{"formula": "SmAgPb", "sg": "P63mc", "case": "holes", "xc": "r²SCAN+SOC", "remark": "The undoped crystal's own electrons and holes change the coefficient by 10 μV/K or more up to 10²⁰ per cm³ at 300 K, up to 10²⁰ at 600 K and up to 10²¹ at 900 K, and the second set's often at heavier doping and lower temperature too. Those values, of which some even have their sign reversed, hang on the overlap, and on giving electrons and holes the same relaxation time. r2SCAN can close a real gap. In the DFT code and without spin-orbit coupling, HSE06 gives these bands no gap", "S (900 K, doping 1e+18 cm⁻³) [uV/K]": -32, "S (900 K, doping 1e+19 cm⁻³) [uV/K]": -32, "S (900 K, doping 1e+20 cm⁻³) [uV/K]": -27, "S (900 K, doping 1e+21 cm⁻³) [uV/K]": 32}
{"formula": "Ba2PtZrO6", "sg": "Fm-3m", "case": "holes", "xc": "HSE06+SOC", "S (900 K, doping 1e+18 cm⁻³) [uV/K]": 811, "S (900 K, doping 1e+19 cm⁻³) [uV/K]": 613, "S (900 K, doping 1e+20 cm⁻³) [uV/K]": 414, "S (900 K, doping 1e+21 cm⁻³) [uV/K]": 217}
{"formula": "orthorhombic CdSO4", "sg": "Cmcm, No. 63", "case": "holes", "xc": "r²SCAN+SOC", "S (900 K, doping 1e+18 cm⁻³) [uV/K]": 787, "S (900 K, doping 1e+19 cm⁻³) [uV/K]": 588, "S (900 K, doping 1e+20 cm⁻³) [uV/K]": 392, "S (900 K, doping 1e+21 cm⁻³) [uV/K]": 207}
{"formula": "YCuSnSe2S", "sg": "Cmcm", "case": "electrons", "xc": "r²SCAN+SOC", "S (900 K, doping 1e+18 cm⁻³) [uV/K]": -739, "S (900 K, doping 1e+19 cm⁻³) [uV/K]": -542, "S (900 K, doping 1e+20 cm⁻³) [uV/K]": -346, "S (900 K, doping 1e+21 cm⁻³) [uV/K]": -158}
{"formula": "triclinic Pb2VO2F5", "sg": "P-1, No. 2", "case": "holes", "xc": "r²SCAN+SOC", "S (900 K, doping 1e+18 cm⁻³) [uV/K]": 761, "S (900 K, doping 1e+19 cm⁻³) [uV/K]": 563, "S (900 K, doping 1e+20 cm⁻³) [uV/K]": 365, "S (900 K, doping 1e+21 cm⁻³) [uV/K]": 168}
{"formula": "monoclinic Bi14Mo5O36", "sg": "C2, No. 5", "case": "holes", "xc": "HSE06", "remark": "The holes are so heavy that they may hop rather than move in bands, which the calculation assumes", "S (900 K, doping 1e+18 cm⁻³) [uV/K]": 838, "S (900 K, doping 1e+19 cm⁻³) [uV/K]": 639, "S (900 K, doping 1e+20 cm⁻³) [uV/K]": 441, "S (900 K, doping 1e+21 cm⁻³) [uV/K]": 243}
{"formula": "γ-B", "case": "conduction electrons", "xc": "r²SCAN+SOC", "S (900 K, doping 1e+18 cm⁻³) [uV/K]": -706, "S (900 K, doping 1e+19 cm⁻³) [uV/K]": -508, "S (900 K, doping 1e+20 cm⁻³) [uV/K]": -311, "S (900 K, doping 1e+21 cm⁻³) [uV/K]": -129}
{"formula": "orthorhombic LaBiF6", "sg": "Amm2, No. 38", "case": "holes", "xc": "r²SCAN+SOC", "S (900 K, doping 1e+18 cm⁻³) [uV/K]": 810, "S (900 K, doping 1e+19 cm⁻³) [uV/K]": 612, "S (900 K, doping 1e+20 cm⁻³) [uV/K]": 413, "S (900 K, doping 1e+21 cm⁻³) [uV/K]": 214}
{"formula": "farringtonite Mg3(PO4)2", "sg": "P2_1/c, No. 14", "case": "conduction electrons", "xc": "r²SCAN+SOC", "S (900 K, doping 1e+18 cm⁻³) [uV/K]": -550, "S (900 K, doping 1e+19 cm⁻³) [uV/K]": -353, "S (900 K, doping 1e+20 cm⁻³) [uV/K]": -168}
{"formula": "tetragonal ThGeTe", "sg": "I4/mmm, No. 139", "case": "holes", "xc": "r²SCAN+SOC", "remark": "The undoped crystal's own electrons and holes change the coefficient by 10 μV/K or more up to 10²⁰ per cm³ at 300 K, up to 10²¹ at 600 K and up to 10²¹ at 900 K, and the second set's often at heavier doping and lower temperature too. Those values, of which some even have their sign reversed, hang on the overlap, and on giving electrons and holes the same relaxation time. r2SCAN can close a real gap. HSE06 gives these bands no gap", "S (900 K, doping 1e+18 cm⁻³) [uV/K]": -12, "S (900 K, doping 1e+19 cm⁻³) [uV/K]": -12}
{"formula": "orthorhombic CaLu2O4", "sg": "Cmcm, No. 63", "case": "conduction electrons", "xc": "r²SCAN+SOC", "S (900 K, doping 1e+18 cm⁻³) [uV/K]": -607, "S (900 K, doping 1e+19 cm⁻³) [uV/K]": -410, "S (900 K, doping 1e+20 cm⁻³) [uV/K]": -218, "S (900 K, doping 1e+21 cm⁻³) [uV/K]": -71}
{"formula": "orthorhombic Ba2Ag2ZnO2Se2", "sg": "Cmce, No. 64", "case": "holes", "xc": "r²SCAN+SOC", "S (900 K, doping 1e+18 cm⁻³) [uV/K]": 681, "S (900 K, doping 1e+19 cm⁻³) [uV/K]": 484, "S (900 K, doping 1e+20 cm⁻³) [uV/K]": 291, "S (900 K, doping 1e+21 cm⁻³) [uV/K]": 124}
{"formula": "orthorhombic LaTaON2", "sg": "Fmmm, No. 69", "case": "conduction electrons", "xc": "r²SCAN+SOC", "remark": "The undoped crystal's own electrons and holes change the coefficient by 10 μV/K or more up to 10¹⁸ per cm³ at 900 K, and the second set's often at heavier doping and lower temperature too. Those values hang on the gap, and on giving electrons and holes the same relaxation time. r2SCAN usually makes a gap too narrow. HSE06 gives these bands a gap of 1.60 eV", "S (900 K, doping 1e+18 cm⁻³) [uV/K]": -566, "S (900 K, doping 1e+19 cm⁻³) [uV/K]": -476, "S (900 K, doping 1e+20 cm⁻³) [uV/K]": -282, "S (900 K, doping 1e+21 cm⁻³) [uV/K]": -111}
{"formula": "cubic ordered Hg0.25Cd0.75Te", "sg": "P-43m, No. 215", "case": "holes", "xc": "r²SCAN+SOC", "remark": "The undoped crystal's own electrons and holes change the coefficient by 10 μV/K or more up to 10¹⁸ per cm³ at 600 K and up to 10¹⁹ at 900 K, and the second set's often at heavier doping and lower temperature too. Those values, of which some even have their sign reversed, hang on the gap, and on giving electrons and holes the same relaxation time. r2SCAN usually makes a gap too narrow. HSE06 gives these bands a gap of 0.82 eV", "S (900 K, doping 1e+18 cm⁻³) [uV/K]": -13, "S (900 K, doping 1e+19 cm⁻³) [uV/K]": 388, "S (900 K, doping 1e+20 cm⁻³) [uV/K]": 226, "S (900 K, doping 1e+21 cm⁻³) [uV/K]": 91}
{"formula": "monoclinic CaBiO3", "sg": "P2_1/c, No. 14", "case": "holes", "xc": "r²SCAN+SOC", "remark": "The undoped crystal's own electrons and holes change the coefficient by 10 μV/K or more up to 10¹⁹ per cm³ at 900 K, and the second set's often at heavier doping and lower temperature too. Those values hang on the gap, and on giving electrons and holes the same relaxation time. r2SCAN usually makes a gap too narrow. HSE06 gives these bands a gap of 1.44 eV", "S (900 K, doping 1e+18 cm⁻³) [uV/K]": 198, "S (900 K, doping 1e+19 cm⁻³) [uV/K]": 521, "S (900 K, doping 1e+20 cm⁻³) [uV/K]": 338, "S (900 K, doping 1e+21 cm⁻³) [uV/K]": 144}
{"formula": "tetragonal ordered MgSn0.5Si0.5As2", "sg": "I-4, No. 82", "case": "conduction electrons", "xc": "r²SCAN+SOC", "S (900 K, doping 1e+18 cm⁻³) [uV/K]": -641, "S (900 K, doping 1e+19 cm⁻³) [uV/K]": -445, "S (900 K, doping 1e+20 cm⁻³) [uV/K]": -264, "S (900 K, doping 1e+21 cm⁻³) [uV/K]": -126}
{"formula": "trigonal AgMgGaF6", "sg": "P-31c, No. 163", "case": "conduction electrons", "xc": "HSE06+SOC", "S (900 K, doping 1e+18 cm⁻³) [uV/K]": -557, "S (900 K, doping 1e+19 cm⁻³) [uV/K]": -360, "S (900 K, doping 1e+20 cm⁻³) [uV/K]": -177}
{"formula": "tetragonal Zr2NiRuBi2", "sg": "I-42d, No. 122", "case": "holes", "xc": "r²SCAN+SOC", "remark": "The undoped crystal's own electrons and holes change the coefficient by 10 μV/K or more up to 10¹⁸ per cm³ at 600 K and up to 10¹⁹ at 900 K, and the second set's often at heavier doping and lower temperature too. Those values, of which some even have their sign reversed, hang on the gap, and on giving electrons and holes the same relaxation time. HSE06 gives these bands a gap of 0.67 eV", "S (900 K, doping 1e+18 cm⁻³) [uV/K]": -22, "S (900 K, doping 1e+19 cm⁻³) [uV/K]": 229, "S (900 K, doping 1e+20 cm⁻³) [uV/K]": 343, "S (900 K, doping 1e+21 cm⁻³) [uV/K]": 187}
{"formula": "triclinic Tl2GeS3", "sg": "P-1, No. 2", "case": "conduction electrons", "xc": "r²SCAN+SOC", "S (900 K, doping 1e+18 cm⁻³) [uV/K]": -695, "S (900 K, doping 1e+19 cm⁻³) [uV/K]": -497, "S (900 K, doping 1e+20 cm⁻³) [uV/K]": -303, "S (900 K, doping 1e+21 cm⁻³) [uV/K]": -123}
{"formula": "HgAu2F8", "sg": "P4/mcc", "case": "electrons", "xc": "r²SCAN+SOC", "S (900 K, doping 1e+18 cm⁻³) [uV/K]": -685, "S (900 K, doping 1e+19 cm⁻³) [uV/K]": -487, "S (900 K, doping 1e+20 cm⁻³) [uV/K]": -292, "S (900 K, doping 1e+21 cm⁻³) [uV/K]": -113}
{"formula": "CuAlTeS", "sg": "I212121", "case": "electrons", "xc": "r²SCAN+SOC", "S (900 K, doping 1e+18 cm⁻³) [uV/K]": -469, "S (900 K, doping 1e+19 cm⁻³) [uV/K]": -278, "S (900 K, doping 1e+20 cm⁻³) [uV/K]": -119}
{"formula": "orthorhombic K2Ni3S4", "sg": "Fddd, No. 70", "case": "holes", "xc": "HSE06+SOC", "S (900 K, doping 1e+18 cm⁻³) [uV/K]": 737, "S (900 K, doping 1e+19 cm⁻³) [uV/K]": 539, "S (900 K, doping 1e+20 cm⁻³) [uV/K]": 340, "S (900 K, doping 1e+21 cm⁻³) [uV/K]": 143}
{"formula": "Sr3Ga2N4", "sg": "C2/c", "case": "holes", "xc": "HSE06+SOC", "S (900 K, doping 1e+18 cm⁻³) [uV/K]": 703, "S (900 K, doping 1e+19 cm⁻³) [uV/K]": 505, "S (900 K, doping 1e+20 cm⁻³) [uV/K]": 311, "S (900 K, doping 1e+21 cm⁻³) [uV/K]": 147}
{"formula": "cubic HoPtBi", "sg": "F-43m, No. 216", "case": "conduction electrons", "xc": "HSE06", "S (900 K, doping 1e+18 cm⁻³) [uV/K]": 40, "S (900 K, doping 1e+19 cm⁻³) [uV/K]": 9, "S (900 K, doping 1e+20 cm⁻³) [uV/K]": -117}
{"formula": "tetragonal Bi2PdO4", "sg": "P4/ncc, No. 130", "case": "conduction electrons", "xc": "r²SCAN+SOC", "remark": "The undoped crystal's own electrons and holes change the coefficient by 10 μV/K or more up to 10¹⁹ per cm³ at 300 K, up to 10²⁰ at 600 K and up to 10²⁰ at 900 K, and the second set's often at heavier doping and lower temperature too. Those values, of which some even have their sign reversed, hang on the gap, and on giving electrons and holes the same relaxation time. r2SCAN usually makes a gap too narrow. HSE06 gives these bands a gap of 1.43 eV", "S (900 K, doping 1e+18 cm⁻³) [uV/K]": 7, "S (900 K, doping 1e+19 cm⁻³) [uV/K]": -6, "S (900 K, doping 1e+20 cm⁻³) [uV/K]": -108, "S (900 K, doping 1e+21 cm⁻³) [uV/K]": -96}
{"formula": "rhombohedral Sc6WO12", "sg": "R-3, No. 148", "case": "conduction electrons", "xc": "HSE06+SOC", "remark": "The electrons are so heavy that they may hop rather than move in bands, which the calculation assumes", "S (900 K, doping 1e+18 cm⁻³) [uV/K]": -814, "S (900 K, doping 1e+19 cm⁻³) [uV/K]": -616, "S (900 K, doping 1e+20 cm⁻³) [uV/K]": -417, "S (900 K, doping 1e+21 cm⁻³) [uV/K]": -216}
{"formula": "trigonal Ba5Nb4O15", "sg": "P-3m1, No. 164", "case": "holes", "xc": "r²SCAN+SOC", "remark": "The holes are so heavy that they may hop rather than move in bands, which the calculation assumes", "S (900 K, doping 1e+18 cm⁻³) [uV/K]": 842, "S (900 K, doping 1e+19 cm⁻³) [uV/K]": 644, "S (900 K, doping 1e+20 cm⁻³) [uV/K]": 445, "S (900 K, doping 1e+21 cm⁻³) [uV/K]": 245}
{"formula": "CsI", "sg": "Fm-3m", "case": "electrons", "xc": "HSE06+SOC", "S (900 K, doping 1e+18 cm⁻³) [uV/K]": -519, "S (900 K, doping 1e+19 cm⁻³) [uV/K]": -325, "S (900 K, doping 1e+20 cm⁻³) [uV/K]": -164}
{"formula": "monoclinic Zn2Ta2O7", "sg": "C2/m, No. 12", "case": "holes", "xc": "r²SCAN+SOC", "S (900 K, doping 1e+18 cm⁻³) [uV/K]": 822, "S (900 K, doping 1e+19 cm⁻³) [uV/K]": 623, "S (900 K, doping 1e+20 cm⁻³) [uV/K]": 425, "S (900 K, doping 1e+21 cm⁻³) [uV/K]": 228}
{"formula": "tetragonal La2AgCuO2S2", "sg": "P-4m2, No. 115", "case": "holes", "xc": "HSE06+SOC", "S (900 K, doping 1e+18 cm⁻³) [uV/K]": 719, "S (900 K, doping 1e+19 cm⁻³) [uV/K]": 521, "S (900 K, doping 1e+20 cm⁻³) [uV/K]": 324, "S (900 K, doping 1e+21 cm⁻³) [uV/K]": 143}
{"formula": "monoclinic Na2Sn(C2O4)2", "sg": "C2/c, No. 15", "case": "conduction electrons", "xc": "r²SCAN+SOC", "S (900 K, doping 1e+18 cm⁻³) [uV/K]": -796, "S (900 K, doping 1e+19 cm⁻³) [uV/K]": -597, "S (900 K, doping 1e+20 cm⁻³) [uV/K]": -399, "S (900 K, doping 1e+21 cm⁻³) [uV/K]": -200}
{"formula": "rhombohedral Cu3VTeS3", "sg": "R3m, No. 160", "case": "holes", "xc": "HSE06+SOC", "S (900 K, doping 1e+18 cm⁻³) [uV/K]": 618, "S (900 K, doping 1e+19 cm⁻³) [uV/K]": 422, "S (900 K, doping 1e+20 cm⁻³) [uV/K]": 243, "S (900 K, doping 1e+21 cm⁻³) [uV/K]": 120}